Crystal, Space group, System, Method, Remark, Lowest optical phonon at the zone centre (negative if imaginary) [cm⁻¹]
CaC2-type barium peroxide, -, -1.2% biaxial strain parallel to (001), DFT-r2SCAN, -, 174.4
LaPd intermetallic, Cmcm, -, PET-OMAD-S (machine-learned potential), doubtful: it relaxed to a cell whose proportions differ from the given one's by over 8%, 55.70
HfTi2CN2, I4/mmm, -, DFT-r2SCAN, -, 188.3
1T-RhTe2, P-3m1, -, DFT-PBEsol, -, 117.4
yttrium thiophosphate, I-4, -, PET-OMat-S+D3(BJ) (machine-learned potential), -, 82.87
Ti3TaSi4, Pmmm, -, MACE-MPA-0 (machine-learned potential), -, 34.89
strontium copper selenide SrCu2Se2, I4/mmm, -, DFT (LDA), -, 79.34
In2PAs, R-3m, -, GFN1-xTB (tight binding), -, 130.1